Calculated properties

LaAlSi (space group P-6m2), on the lattice of LaAlGe by DFT-PBEsol (remark: doubtful) => average electron speed at the Fermi level 3.365 10⁵ m/s
BaBe₂As₂O₈ (space group P-3m1, #164) by DFT-r2SCAN => formation energy -2.3 eV per atom
CuPt-ordered Ga₂AsP, As vacancy defect, in the growth that favours it most by r2SCAN with HSE06 band edges (remark: further charges may be stable) => ΔEf(q = -3) with the Fermi energy at the VBM 6.50 eV
vanadium iron silicide (VFe₅Si₂) (space group R-3m, #166) by DFT-r2SCAN => convex hull distance ΔE_hull 29 meV per atom, E_coh 4.93 eV per atom, calculated density 7.40 g/cc
Y3Mg2Sn (space group P-3m1) by DFT-r2SCAN => Fermi-level DOS including spin-orbit effects 0.56 per eV per atom
La-Co-Ag-Ga compound La₂CoAgGa (space group P4/mmm, #123) by DFT-r2SCAN => formation energy -0.3 eV per atom
alpha-cristobalite GeO2 (space group P41212) by DFT-r2SCAN => formation energy -1.7 eV per atom [experimental value: GeO2 (phase not stated): formation enthalpy = -580 kJ/mol (298 K)]
rubidium tantalum tungsten oxide (RbTaWO₆) (space group Ima2, #46), at 300 K by DFT-r2SCAN => 50% quantile of the κL-weighted phonon frequency distribution for a 100 nm grain size 88 1/cm, 90% quantile of the κL-weighted phonon frequency distribution for a 100 nm grain size 328 1/cm